| Crystal | Space group | Case | Theory | Remark | Result | observed |
|---|---|---|---|---|---|---|
| ordered Mg0.5Hg0.5Se | P3m1, trigonal | - | r²SCAN+rVV10 | without LO-TO splitting | ω_max(Γ) 276 1/cm | - |
| monoclinic hafnium dioxide | - | F–Sc complex (F_i–Sc_Hf) | r²SCAN | the host may rearrange around Sc_Hf–F_i(-1); Sc_Hf–F_i can rearrange into a lower defect; the host may rearrange around F_i(0); F_i can rearrange into a lower defect | association energy (positive means attraction) for Sc_Hf^1- + F_i^0 ⇌ (Sc_Hf-F_i)^1- 0.21 eV | - |
| Al4Ni5Mn | P4/mmm, tetragonal | - | r²SCAN | - | C11 213 GPa; C12 147 GPa; C13 155 GPa; C33 201 GPa; C44 133 GPa; C66 131 GPa | - |
| MoHf4Ge3 | I4/mcm, tetragonal | - | r²SCAN | - | volume-normalized absorption cross section of a small nanosphere in water (400–700 nm) 13 μm²/μm³; volume-normalized absorption cross section of a small nanosphere in water (700–1350 nm) 5.3 μm²/μm³ | - |
| AgAl | Cmmm | - | WC | doubtful | electronic density of states near the Fermi level (within about 0.2 eV) 0.347 states/eV per atom | - |
| NiAs-type BaO | P63/mmc | - | r²SCAN with HSE06 band edges | - | p-type limit of E_F − E_V 0.21 eV; n-type doping limit below the CBM -0.38 eV | - |
| orthorhombic KAs(001) with a cubic ScNi2(110) overlayer | - | - | r²SCAN+rVV10 | this method failed a lab check: work of separation | ideal work of separation (W_sep) 2.10 J m-2 | - |
| AuAg2MgY4 | R-3m, rhombohedral | - | r²SCAN | - | V_zz(Mg) -0.73 ×10²¹ V/m²; quadrupole asymmetry parameter for magnesium 0.00; magnitude of the Mg quadrupole coupling constant 3.49 MHz; max. NQR freq. (Mg) 1.05 MHz; V_zz(Ag) 1.78 ×10²¹ V/m²; quadrupole asymmetry parameter for silver 0.00 | - |
| RhMn2Sc3Si3 | Amm2, orthorhombic | - | r²SCAN | - | logarithmic volume derivative of the magnetic moment 0.84; bulk modulus under hydrostatic loading 111 GPa | - |
| PdBaO3 | P63mc, hexagonal | - | r²SCAN | - | ν of the strongest IR band 458 1/cm; band strength A of the most intense IR absorption 1570 km/mol; sum of IR intensities 2799 km/mol; largest ω_LO among the polar modes 618 1/cm | - |
| Ba2SrIn2Bi4 | C2/m | - | r²SCAN+rVV10 | - | C46 1.3 GPa | - |
| Ru4MnV3 | R-3m, rhombohedral | - | r²SCAN | - | logarithmic volume derivative of the magnetic moment 0.51; bulk modulus under hydrostatic loading 250 GPa | - |
| Cr2GaC MAX phase | P63/mmc | +1% uniaxial strain along [0001] | r²SCAN | - | computed band gap 0.0 eV | unstrained Cr2GaC (Cr2AlC type, P63/mmc): band gap = 0 eV (a metal, no gap) |
| Sn4Pd15Mn | P4/mmm, tetragonal | - | r²SCAN | - | Bader volume averaged over Mn sites 11.1 Å³; Bader volume averaged over Pd sites 16.2 Å³; Bader volume averaged over Sn sites 15.4 Å³ | - |
| Pb3Pt2NiY3 | P-62m, hexagonal | - | r²SCAN | - | mean imaginary part of the interband dielectric function from 800 to 2500 nm 31 | - |
| Fe2SrC2 | I4/mmm, tetragonal | - | r²SCAN | - | maximum spin moment within an atomic sphere 1.32 μB | - |
| Ga3AgPd4Ba2 | P-4m2, tetragonal | - | r²SCAN | - | plasma energy 4.25 eV; root-mean-square Fermi velocity 5.67 ×10⁵ m/s; resistivity–mean free path product (ρλ) 16.3 ×10⁻¹⁶ Ω m²; ω_p,min 3.06 eV; maximum plasma frequency 4.74 eV; ρλ product along the best axis 13.2 ×10⁻¹⁶ Ω m² | - |
| Al2Sr2O5 | Ima2, orthorhombic | - | r²SCAN | - | average electron effective mass 0.51 m₀ | - |
| Hf2YCa3As6 | C2/m, monoclinic | - | r²SCAN | - | real permittivity ε′ at 633 nm 6.1; ε_2 at 633 nm 12 | - |
| CrAs | Pnma | - | vdW-DF-cx | - | bulk modulus K 99 GPa | - |
| BiCuSnTe3 | P21/m | - | r²SCAN+rVV10 | - | C11 45.8 GPa; C12 45.0 GPa; C13 9.3 GPa; C22 79.2 GPa; C23 9.7 GPa; C33 44.4 GPa | - |
| ZnAgYF6 | P-31c, trigonal | - | r²SCAN | - | formation energy relative to the convex hull 118 meV per atom; atomization energy per atom 4.53 eV atom⁻¹; calculated density 4.63 g/cc | - |
| InAuSr | P-6m2, hexagonal | - | r²SCAN | - | first-neighbor distance r(Au–In) 2.79 angstrom; first-neighbor distance r(Sr–Au) 3.46 angstrom | - |
| stannite copper magnesium tin sulfide | - | Sn-on-Mg antisite (Sn_Mg) | r²SCAN with HSE06 band edges | further charges may be stable | charge-state transition level (1+/2+) referenced to the VBM 0.57 eV; charge-state transition level (1+/2+) under the CBM 0.91 eV; charge-state transition level (0/1+) referenced to the VBM 0.84 eV; charge-state transition level (0/1+) under the CBM 0.64 eV | - |